Crystal & Space group & Case & Functional & Remark & Result \\
\hline
Sr2BiMgO6 & P21/c & - & r²SCAN & - & field gradient Vzz (Sr) -4.09 ×10²¹ V/m²; field gradient's asymmetry (Sr) 0.45; quadrupole coupling size (Sr) 30.2 MHz; highest NQR line (Sr) 4.95 MHz; field gradient Vzz (Bi) 2.78 ×10²¹ V/m²; field gradient's asymmetry (Bi) 0.19 \\
AlAgLa$_2$Te$_5$ & Cmc2$_1$, No. 36 & - & r²SCAN+rVV10 & - & electron mass (along a) 0.29 m_e; electron mass (along c) 1.6 m_e; electron mass (along b) 6.3 m_e \\
LaZn2 & Imma & - & r²SCAN & - & phonon-limited resistivity at 300 K 81.7 μΩ cm \\
RhMoVTi & P4mm, No. 99 & - & r²SCAN & - & electrons per atom (filled shells, Rh 4d) 8.3; band centre from the Fermi level (filled shells, Rh 4d) -3.42 eV \\
Ba4HfN4 & P-1 & - & r²SCAN & - & nearest neighbours (Hf–N) 2.06 Å; nearest neighbours (Ba–N) 2.64 Å \\
BeMg3O4 & I-42m & - & MACE-MPA-0 (machine-learned potential) & - & shear modulus (Hill average) 61.59 GPa; Young's modulus (Hill average) 159.9 GPa; elastic constant C11 181.6 GPa; elastic constant C12 106.9 GPa; elastic constant C13 112.6 GPa; elastic constant C33 163.1 GPa \\
β-PbO & Pbcm, No. 57 & oxygen self-interstitial ($\mathrm{O_{i}}$), under the most favorable growth conditions for the defect & r²SCAN+rVV10 with HSE06 band edges & - & formation energy with Fermi level in mid gap 1.29 eV \\
ZrYTe$_4$ & P2/m, No. 10 & - & r²SCAN+rVV10 & - & calculated layer band gap 0.00 eV \\
VNiF$_6$ & R$\bar{3}$, No. 148 & - & r²SCAN+U & - & largest atomic moment 1.75 μB; magnetisation 0.00 T; lead of parallel spins over the best other order -8 meV per magnetic atom \\
Hf5Tl2B8 & P-6m2 & (0001) surface & r²SCAN & - & work function 4.15 eV \\
Ga$_4$ZnAs$_4$S & R3m, No. 160 & vacant arsenic site ($\mathrm{Va_{As}}$), Wyckoff position 3a at (0, 0, 0.95), chemical potentials most favourable to the defect & r²SCAN with HSE06 band edges & further charges may be stable & formation energy with Fermi level at valence band top (charge +3) 1.73 eV; formation energy with Fermi level at valence band top (charge +2) 1.93 eV; formation energy with Fermi level at valence band top (charge +1) 1.88 eV; formation energy with Fermi level at valence band top (charge 0) 2.69 eV; formation energy with Fermi level at valence band top (charge -1) 3.22 eV \\
melt-quenched amorphous (HfO$_2$)$_{0.876}$(Al$_2$O$_3$)$_{0.124}$ & - & - & r²SCAN & a learned potential made the glass & static dielectric constant 17.443 \\
Na$_3$Al$_2$P$_3$O$_{12}$ & Ia$\bar{3}$d, No. 230 & sodium self-interstitial ($\mathrm{Na_{i}}$) & r²SCAN & - & binding energy of one added Na atom -4.50 eV; voltage for one added Na atom -4.50 V; volume that one added Na atom takes up 17.7 Å³; change of the cell's net moment with one Na atom added 0.00 μB; voltage at which the first Na enters -4.50 V \\
NaHF$_2$ & I4/mcm, No. 140 & - & r²SCAN & - & electron density of states mass 0.57 m_e; effective density of conduction states at 300 K 1.1e+19 per cm³; hole mass 4.2 m_e; hole density of states mass 10 m_e; effective density of valence states at 300 K 8.1e+20 per cm³; distance to the next valence band 0.02 eV \\
SnLa$_2$CaN & P4/mmm, No. 123 & - & the RPA on the bulk modulus (on r²SCAN's orbitals) & - & bulk modulus by the RPA 73.1 GPa \\
MgSn2Se4 & C2 & - & r²SCAN+SOC & - & r2SCAN gap with the coupling 0.86 eV \\
LaRh2B2 & Fddd & - & r²SCAN & - & plasma frequency 3.51 eV; rms Fermi velocity 4.32 ×10⁵ m/s; resistivity times mean free path 18.7 ×10⁻¹⁶ Ω m²; lowest plasma frequency 3.00 eV; highest plasma frequency 4.30 eV; resistivity times mean free path along best axis 13.7 ×10⁻¹⁶ Ω m² \\
antiperovskite CuMn$_3$N & Pm$\bar{3}$m, No. 221 & - & r²SCAN & - & energy of the cheapest swap of two unlike atoms 1.10 eV \\
CrPuO$_6$H$_2$ & P$\bar{1}$, No. 2 & - & r²SCAN & - & formation energy -1.93 eV/atom \\
PdLaGe$_2$(131) slab & Cmcm, No. 63 & top layer Pd, then Ge & r²SCAN & - & work function 3.85 eV \\
TeSe & Fm$\bar{3}$m, No. 225 & - & r²SCAN+rVV10 & - & elastic constant (C11) 114 GPa; elastic constant (C12) 44.9 GPa; elastic constant (C44) 3.1 GPa \\
IrSr$_3$Ba & Cmcm, No. 63 & 193Ir Mössbauer spectrum & r²SCAN+rVV10 & - & isomer shift against Ir metal (Ir) 2.92 mm/s \\
V3Cr3Mn2 & Pmmm & - & r²SCAN & - & absorption of a small sphere in water (400 to 700 nm) 8.5 μm²/μm³; absorption of a small sphere in water (700 to 1350 nm) 4.8 μm²/μm³ \\
MgZn2Te3 & Cc & Mg vacancy, in the growth that favours it most & r²SCAN+rVV10 with HSE06 band edges & further charges may be stable & formation energy with Fermi level at valence band top (charge -1) 2.21 eV; formation energy with Fermi level at valence band top (charge -2) 3.22 eV \\